crystal  symmetry  system  functional  remark  result
trigonal Ge3SeTe2  P3m1  -  vdW-DF-C09  without LO-TO splitting  top zone-centre optical mode 198 1/cm
Ag2BiCuF8  P-1  -  HSE06  -  largest unsigned sphere-projected magnetic moment among copper sites 0.80 μB; largest unsigned sphere-projected magnetic moment among silver sites 0.34 μB
Cu2Ga2Te3S  C2  -  HSE06 with spin-orbit coupling  -  calculated electronic band gap 1.3 eV
ZnNi4O8  R-3m  -  r2SCAN+U  -  Zn c-axis RMS displacement at 298 K 0.063 Å; u_rms of Zn perpendicular to c at 298 K 0.096 Å; Ni c-axis RMS displacement at 298 K 0.072 Å; u_rms of Ni perpendicular to c at 298 K 0.053 Å; O c-axis RMS displacement at 298 K 0.076 Å; u_rms of O perpendicular to c at 298 K 0.067 Å
monoclinic In2Ga2P3Sb  Cm  -  SevenNet-0 (machine-learned potential)  -  lowest q = 0 optical phonon frequency ν_opt (minus sign if imaginary) 36.10 1/cm
monoclinic IrAg2Co3  P2/m  -  PBEsol  -  ΔH_f 0.4 eV atom⁻¹
Sc3AlN2  P63/mmc  -  r2SCAN  -  Im ε_inter at ħω = 0.5 eV 15; Im ε_inter at ħω = 0.75 eV 25; Im ε_inter at ħω = 1 eV 13; Im ε_inter at ħω = 1.25 eV 13; Im ε_inter at ħω = 1.5 eV 14; Im ε_inter at ħω = 2 eV 14
calcium ferrite-type SrIn2O4  -  La-on-Sr substitution (LaSr), in the growth that favours it most  r2SCAN with HSE06 band edges  further charges may be stable  ΔH_f (E_F = E_VBM + E_g/2) -1.12 eV